Compound  Symmetry  Method  Remark  Result
Cd2YSi2  I4/mmm, No. 139  r2SCAN meta-GGA  -  cell volume 206.3 Å³; number of atoms in the cell 10
Ba6PdAu  P-31c, No. 163  r2SCAN meta-GGA  -  cell volume (Z = 2) 839.0 Å³
AgCd2GaSe3S  Cm  r2SCAN meta-GGA  -  cell volume 414.9 Å³; number of atoms in the cell 16
BaCa2Sr3F6  C2/m, No. 12  HSE06 hybrid DFT  -  cell volume 590.9 Å³; number of formula units Z 2
HgTeSe2  C2/m, No. 12  DFT-LDA  -  conventional cell volume (8 atoms) 203.3 Å³
Zn2SSe  P-4m2, No. 115  PET-OMAD-S+D3(BJ) (machine-learned potential)  -  conventional cell volume 80.48 Å³; number of atoms in the cell 4
Li5TiP3  C2/c, No. 15  HSE06 hybrid DFT  -  unit cell volume 590.8 Å³; number of atoms in the cell 36
Rb2AuAlF6  Fm-3m, No. 225  PBEsol+D3  -  unit cell volume 619.3 Å³; number of atoms in the cell 40
Ba2SrHfTi2O9  Cmmm, No. 65  MACE-MPA-0 (machine-learned potential)  -  volume of the unit cell 403.1 Å³; number of atoms in the cell 30
antifluorite Li2Te  Fm-3m  PBE+D3  -  cell volume 263.2 Å³; number of formula units Z 4; volume per atom 21.93 Å³
ScRuRh2B  P4/mmm  DFT (PBEsol)  -  cell volume V (Z = 1) 67.36 Å³
ZrHfGe2Sb2  P4mm, No. 99  HISS  -  unit cell volume 123.4 Å³; number of formula units Z 1
Ga3N2Sb  I-4m2  PET-OMat-S (machine-learned potential)  -  conventional cell volume (Z = 2) 201.5 Å³
Au2CdHfSe2Te2  Fmm2, No. 42  MACE-MPA-0 (machine-learned potential)  -  cell volume V 990.8 Å³; number of formula units Z 4
K4CdAs2  R-3m, No. 166  DFT (PBEsol)  -  unit-cell volume (hexagonal axes, Z = 3) 783.6 Å³; volume per atom 37.31 Å³
PtAu2Cu4  I4/mmm, No. 139  EAM (force field)  doubtful: it relaxed to a cell whose proportions differ from the given one's by over 8%  unit cell volume 208.2 Å³; number of formula units Z 2; volume per atom 14.87 Å³
NaTlMnH6  F-43m, No. 216  MACE-MPA-0 (machine-learned potential)  not the ground state  volume of the conventional unit cell (Z = 4) 433.1 Å³
SnGe2SiO8  P2  DFT (PBE)  -  unit cell volume 120.0 Å³; number of formula units Z 1
CdZnO2  P-4m2, No. 115  r2SCAN+rVV10  -  cell volume V 54.85 Å³; number of formula units Z 1
YInSi2O7  C2  DFT (PBEsol)  -  unit cell volume (Z = 2) 274.2 Å³; volume per atom 12.47 Å³
ScZrP2  P4/mmm, No. 123  OFR2  -  unit cell volume 73.14 Å³; number of formula units Z 1; volume per atom 18.29 Å³
Pt2InTe3  P-3m1, No. 164  r2SCAN+rVV10  -  volume of the conventional unit cell 297.6 Å³; number of atoms in the cell 12; volume per atom 24.80 Å³
VS2N3Cl2  P-1  PET-OMat-S+D3(BJ) (machine-learned potential)  -  conventional cell volume (16 atoms) 292.6 Å³; volume per atom 18.29 Å³
Ca2Fe4B4ON  Cmmm, No. 65  HSE06 hybrid DFT  doubtful  unit cell volume 269.4 Å³; number of formula units Z 2